Simulation summary

When BaMgSiO₄ (P6₃) is calculated with DFT-HSE06, the electronic dielectric constant is 2.71, the n is 1.65, the n_max − n_min is 0.001, the R (below E_g) is 0.060 and the α_e is 9.13 Å³ per formula unit. Measurements on Na3MoCl6 (P-31c) find a refractive index of 1.646 (single crystal, least principal value, grain section value). We ran DFT-HSE06 on Na3MoCl6 (P-31c) and found that its electronic dielectric constant is 2.73, its n is 1.65, its n_max − n_min is 0.022, its R (below E_g) is 0.060 and its α_e is 21.3 Å³ per formula unit. When KLi6TaO6 (R-3m) is calculated with DFT-r2SCAN, the electronic dielectric constant is 3.19, the ε_0 − ε_∞ is 7.87, the n is 1.79, the n_max − n_min is 0.030, the R (below E_g) is 0.080 and the α_e is 14.0 Å³ per formula unit. When BaNi2Sn2O7 (I4/mmm) is calculated with DFT-HSE06, the electronic dielectric constant is 4.22, the n is 2.06, the n_max − n_min is 0.011, the R (below E_g) is 0.119 and the α_e is 18.1 Å³ per formula unit. We ran r2SCAN and HSE06 on Sr₆CuRu₂O₁₂ (C2/m) and found that its electronic dielectric constant is 4.93, its ε_0 − ε_∞ is 13.2, its n is 2.22, its n_max − n_min is 0.128, its R (below E_g) is 0.143 and its α_e is 39.2 Å³ per formula unit. We ran DFT-r2SCAN on Cu₂ZnSiSe₄ (I-4) and found that its electronic dielectric constant is 8.36, its ε_0 − ε_∞ is 2.13, its n is 2.89, its n_max − n_min is 0.009, its R (below E_g) is 0.236 and its α_e is 28.7 Å³ per formula unit. We ran DFT-r2SCAN on Ba8SrB6N12 (Pm-3m) (remark: has imaginary modes) and found that its electronic dielectric constant is 4.12, its ε_0 − ε_∞ is 13.0, its n is 2.03, its n_max − n_min is 0.000, its R (below E_g) is 0.116 and its α_e is 61.7 Å³ per formula unit. Experimentally, CsBr (Pm-3m) has an electronic permittivity of 2.78 and a refractive index of 1.662 (single crystal). We ran DFT-HSE06 on CsCl-type CsBr (Pm-3m) and found that its electronic dielectric constant is 2.93, its n is 1.71, its n_max − n_min is 0.000, its R (below E_g) is 0.069 and its α_e is 7.22 Å³ per formula unit. When TaMnIrAl (F-43m) is calculated with DFT-r2SCAN, the electronic dielectric constant is 24.0, the ε_0 − ε_∞ is 22.7, the n is 4.90, the n_max − n_min is 0.000, the R (below E_g) is 0.437 and the α_e is 11.9 Å³ per formula unit. In the lab, NaBr·2H2O (P21/c) shows a refractive index of 1.5252 (at 589 nm, greatest principal value). When NaBr·2H₂O (P2₁/c) is calculated with DFT-HSE06, the electronic dielectric constant is 2.32, the n is 1.52, the n_max − n_min is 0.019, the R (below E_g) is 0.043 and the α_e is 7.36 Å³ per formula unit. When Sn₂Nb₂O₇ (C2/m) is calculated with DFT-r2SCAN, the electronic dielectric constant is 5.75, the ε_0 − ε_∞ is 41.0, the n is 2.40, the n_max − n_min is 0.105, the R (below E_g) is 0.169 and the α_e is 23.0 Å³ per formula unit. We ran r2SCAN+U and HSE06 on Sr₂CrZrO₆ (I4/m) and found that its electronic dielectric constant is 4.96, its ε_0 − ε_∞ is 43.5, its n is 2.23, its n_max − n_min is 0.122, its R (below E_g) is 0.145 and its α_e is 17.0 Å³ per formula unit. When PbVO3 (P21/m) is calculated with HSE06, on the structure from r2SCAN+U, the electronic dielectric constant is 4.87. When CaGaNbO₅ (C2/c) is calculated with DFT-HSE06, the electronic dielectric constant is 3.92, the n is 1.98, the n_max − n_min is 0.069, the R (below E_g) is 0.108 and the α_e is 12.2 Å³ per formula unit. We ran DFT-r2SCAN on BaPt(BO₃)₂ (R-3) and found that its electronic dielectric constant is 4.12, its ε_0 − ε_∞ is 4.88, its n is 2.03, its n_max − n_min is 0.323, its R (below E_g) is 0.116 and its α_e is 15.2 Å³ per formula unit. When Ca₂NiTeO₆ (P2₁/c) is calculated with r2SCAN+U and HSE06, the electronic dielectric constant is 3.76, the ε_0 − ε_∞ is 8.78, the n is 1.94, the n_max − n_min is 0.011, the R (below E_g) is 0.102 and the α_e is 13.3 Å³ per formula unit. We ran DFT-HSE06 on α-CuAlCl₄ and found that its electronic dielectric constant is 2.80, its n is 1.67, its n_max − n_min is 0.032, its R (below E_g) is 0.063 and its α_e is 13.2 Å³ per formula unit. We ran r2SCANh on Cs2Hf2Ge3Ta2O16 (Cmm2) and found that its electronic dielectric constant is 2.44, its lowest optical phonon frequency at Γ is 30 cm-1 and its ω_max(Γ) with LO–TO splitting is 923 cm-1. When Mg₂GaSbN₄ (Pmn2₁) is calculated with DFT-r2SCAN, the electronic dielectric constant is 5.14, the lowest optical phonon frequency at Γ is 109 cm-1, the ω_max(Γ) with LO–TO splitting is 762 cm-1 and the mean polar phonon frequency is 485 cm-1. When WP₂O₇ (Pa-3) is calculated with DFT-HSE06, the electronic dielectric constant is 2.98, the n is 1.73, the n_max − n_min is 0.000, the R (below E_g) is 0.071 and the α_e is 13.5 Å³ per formula unit. We ran DFT-HSE06 on Sr₃Hf₂TiO₉ (P-3m1) and found that its electronic dielectric constant is 4.21, its n is 2.05, its n_max − n_min is 0.003, its R (below E_g) is 0.119 and its α_e is 24.5 Å³ per formula unit. We ran r2SCAN+U and PBEsol+U on CoSn2O5 (Cmcm) and found that its electronic dielectric constant is 4.46, its ε_0 − ε_∞ is 5.71, its n is 2.11, its n_max − n_min is 0.093, its R (below E_g) is 0.128 and its α_e is 13.4 Å³ per formula unit. When Mo₃Te₄Se₂ (P-6m2) is calculated with r2SCAN and r2SCAN+rVV10, the electronic dielectric constant is 14.1, the ε_0 − ε_∞ is 0.85, the n is 3.76, the n_max − n_min is 1.633, the R (below E_g) is 0.336 and the α_e is 43.2 Å³ per formula unit. In experiments on AgNO3 (Pbca), the refractive index is 1.729 (at 589 nm). We ran DFT-HSE06 on AgNO3 (R3m) and found that its electronic dielectric constant is 3.05, its n is 1.74, its n_max − n_min is 0.300, its R (below E_g) is 0.074 and its α_e is 5.91 Å³ per formula unit.